Calculated properties

compound	symmetry	case	method	remark	result	observed
LaSi2 (lanthanum silicide)	C2/m, no. 12	-	DFT-r2SCAN	-	theoretical band gap 0.00 eV	LaSi2 (C_c): band gap = 0 eV (a metal, no gap)
ordered Ba0.25Sr0.75Ag	Pm, no. 6	neutral missing Ba atom (VBa)	DFT-r2SCAN	-	change of the net moment by a vacancy 0.00 μB	-
YCrTiO5 (yttrium chromium titanium oxide)	Pbam, no. 55	T/K = 300	r2SCAN+U	-	cubic forces at classical thermal displacements percent of harmonic 14; four phonon percent of heat carrying phonons scattering 9; tunnelling percent of conductivity 13	-
SrMgTe2 (strontium magnesium telluride)	R-3m, no. 166	-	r2SCAN+rVV10	-	hole mass (in the ab plane) 0.93 m_e; hole mass (along c) 0.23 m_e	-
CuIn3Se5 (copper indium selenide)	P1, no. 1	-	DFT-HSE06	-	theoretical band gap 1.19 eV	CuIn3Se5 (phase not stated): band gap = 1.21 eV (ordered vacancy compound, depends on preparation)
MgTiI4 (magnesium titanium iodide)	P2/m, no. 10	-	r2SCAN+U+rVV10	-	Neel temperature 2.6 K; mean field temperature 6.4 K; Curie Weiss temperature -14 K; magnon bandwidth 2.4 meV	-
Mn-Ir compound MnIr3	I4/mmm, no. 139	-	DFT-r2SCAN	-	nearest neighbours (Ir–Ir) 2.70 Å; nearest neighbours (Mn–Ir) 2.70 Å	-
MnNi2CuN (manganese nickel copper nitride)	P4/mmm, no. 123	-	MACE-MPA-0 (machine-learned potential)	not the ground state; without LO-TO splitting	highest zone-center phonon 577 cm⁻¹	-
LiCd2GaTe4 (lithium cadmium gallium telluride)	I-4, no. 82	neutral missing Cd atom (VCd)	r2SCAN+rVV10	-	change of the net moment by a vacancy 2 μB	-
LaSe2 (lanthanum selenide)	P4/nmm, no. 129	holes in the valence band	r2SCAN with spin–orbit coupling	The undoped crystal's own electrons and holes change the coefficient by 10 μV/K or more up to 10²⁰ per cm³ at 300 K, up to 10²¹ at 600 K and up to 10²¹ at 900 K, and the second set's often at heavier doping and lower temperature too. Those values hang on the overlap, and on giving electrons and holes the same relaxation time. r2SCAN can close a real gap	Seebeck coefficient at 600 K (doping 1e+18 per cm³) 2 μV/K; Seebeck coefficient at 600 K (doping 1e+19 per cm³) 2 μV/K; Seebeck coefficient at 600 K (doping 1e+21 per cm³) 0 μV/K	-
C14H8I2N4	P21/c, no. 14	-	r2SCAN+rVV10	-	electrons per atom (filled shells, I 5p) 4.7; band centre from the valence band top (filled shells, I 5p) -1.97 eV	-
AgRbSiCl6	P312, no. 149	at 2 gigapascals	DFT-HSE06	-	lattice constant a 6.629 Å; lattice constant c 6.360 Å; density 2.978 g/cm³; mean distance to the nearest neighbour 2.365 Å; shortest distance from Si to its first shell of neighbours 2.204 Å; longest distance from Si to its first shell of neighbours 2.204 Å	-
Ga3AlSb2PN	Pm	-	BLYP	-	density of states within about 0.4 eV of the Fermi level 0.110 states/eV per atom	-
Cr-Fe-Rh compound CrFe2Rh9	P4/mmm, no. 123	-	r2SCAN with spin–orbit coupling	-	spin magnetisation 0.49 T	-
C13H12AgN3O3	P-1, no. 2	-	r2SCAN+rVV10	-	mean Bader basin volume (Ag) 22.1 Å³; mean Bader basin volume (C) 9.4 Å³; mean Bader basin volume (O) 16.1 Å³; mean Bader basin volume (N) 13.4 Å³; mean Bader basin volume (H) 5.8 Å³	-
NaIBr4	C2/c, no. 15	-	r2SCAN+rVV10 shifted to the HSE06 gap	-	theoretical onset above band gap 0.11 eV; onset of direct absorption at 10 per μm 3.35 eV; direct absorption at 589 nm 0.00 per μm; efficiency of an ideal solar cell 0.5 μm thick by direct absorption 6.4 %	-